Simulation summary

## AlF3 (P1)
r2SCAN results
formation enthalpy: -3.83 eV atom⁻¹
measured: AlF3 (R-3c): formation enthalpy -1504 kJ/mol (298 K)